Calculated properties

Formula	Space group	Functional	Result
Cd4ZnTe5	I-4	HSE06 hybrid DFT	unit cell volume (20 atoms) 679.0 Å³; volume per atom 33.95 Å³
EuMgF4	Cmcm	r2SCAN meta-GGA	volume of the unit cell (Z = 4) 322.1 Å³
Ni3Pt4Cu	Pmma, #51	r2SCAN meta-GGA	conventional cell volume (Z = 2) 211.7 Å³; volume per atom 13.23 Å³
Ti2Ge	I4/mcm, #140	HSE06 hybrid DFT	unit cell volume (Z = 4) 191.7 Å³; volume per atom 15.97 Å³